Simulation summary

At the r2SCAN with HSE06 band edges level, the oxygen vacancy (V_O) in tetragonal Mg6CdZnO8 (space group P4/mmm, #123) (site 2f at 0 0.5 0, in the growth that favours it most) (remark: further charges may be stable) shows a formation energy with Fermi level at valence band top (charge +2) of 0.10 eV, a formation energy with Fermi level at valence band top (charge +1) of 0.75 eV and a formation energy with Fermi level at valence band top (charge 0) of 1.64 eV.

According to r2SCAN with HSE06 band edges, molybdenum-site tantalum (Ta_Mo) in orthorhombic molybdic oxide (space group Pna21, #33) (in the growth that favours it most) has a formation energy with Fermi level at valence band top (charge 0) of 2.31 eV and a formation energy with Fermi level at valence band top (charge -1) of 3.21 eV.

According to r2SCAN+rVV10 with HSE06 band edges, the bismuth self-interstitial (Bi_i) in monoclinic BaBi2O4 (space group C2/m, #12) (in the growth that favours it most) (remark: further charges may be stable) has a formation energy with Fermi level at valence band top (charge +3) of -3.25 eV, a formation energy with Fermi level at valence band top (charge +2) of -0.67 eV and a formation energy with Fermi level at valence band top (charge +1) of 1.11 eV.

At the r2SCAN with HSE06 band edges level, a phosphorus-on-cadmium antisite (P_Cd) in chalcopyrite cadmium germanium diphosphide (space group I-42d, #122) (in the growth that favours it most) shows a formation energy with Fermi level at valence band top (charge -3) of 6.89 eV.

According to r2SCAN with HSE06 band edges, Sn on Sb's site in RhSb2 (space group P21/c) (site 4e at 0.16 0.14 0.83, in the growth that favours it most) has a formation energy with Fermi level at valence band top (charge 0) of 0.30 eV and a formation energy with Fermi level at valence band top (charge -1) of 0.30 eV.

According to r2SCAN with HSE06 band edges, the chromium interstitial (Cr_i) in sinoite (disilicon dinitride oxide) (in the growth that favours it most) has a formation energy with Fermi level at valence band top (charge +3) of -2.73 eV, a formation energy with Fermi level at valence band top (charge +2) of -2.79 eV, a formation energy with Fermi level at valence band top (charge +1) of -0.65 eV, a formation energy with Fermi level at valence band top (charge 0) of 4.69 eV, a formation energy with Fermi level at valence band top (charge -1) of 9.60 eV and a formation energy with Fermi level at valence band top (charge -2) of 15.48 eV.

At the r2SCAN+rVV10 with HSE06 band edges level, Te vacancy in PbSnTe2 (space group R-3m) (in the growth that favours it most) (remark: further charges may be stable) shows a formation energy with Fermi level at valence band top (charge +2) of 1.02 eV, a formation energy with Fermi level at valence band top (charge +1) of 1.51 eV and a formation energy with Fermi level at valence band top (charge 0) of 1.82 eV.

At the r2SCAN with HSE06 band edges level, a copper-on-scandium antisite (Cu_Sc) in delafossite copper scandium oxide (space group R-3m, #166) (in the growth that favours it most) shows a formation energy with Fermi level at valence band top (charge -1) of 1.84 eV, a formation energy with Fermi level at valence band top (charge -2) of 3.90 eV and a formation energy with Fermi level at valence band top (charge -4) of 10.80 eV.

At the r2SCAN with HSE06 band edges level, the lanthanum vacancy (V_La) in tetragonal SrLa2S2F4 (space group I4/mmm, #139) (in the growth that favours it most) shows a formation energy with Fermi level at valence band top (charge -3) of 6.60 eV.

At the r2SCAN with HSE06 band edges level, phosphorus-site germanium (Ge_P) in β-zinc diphosphide (space group P21/c, #14) (site 4e at 0.08 0.74 0.89, in the growth that favours it most) (remark: further charges may be stable) shows a formation energy with Fermi level at valence band top (charge 0) of 0.90 eV and a formation energy with Fermi level at valence band top (charge -1) of 1.88 eV.

According to r2SCAN with HSE06 band edges, the fluorine self-interstitial (F_i) in alpha-calcium difluoride (in the growth that favours it most) has a formation energy with Fermi level at valence band top (charge +1) of 1.18 eV, a formation energy with Fermi level at valence band top (charge 0) of 1.99 eV and a formation energy with Fermi level at valence band top (charge -1) of 4.03 eV.

At the r2SCAN+rVV10 with HSE06 band edges level, I on Se's site in Rb4Th2(P2Se6)3 (space group P-1) (site 2i at 0.27 0.03 0.98, in the growth that favours it most) (remark: further charges may be stable) shows a formation energy with Fermi level at valence band top (charge +1) of 0.14 eV, a formation energy with Fermi level at valence band top (charge 0) of 1.36 eV and a formation energy with Fermi level at valence band top (charge -1) of 2.58 eV.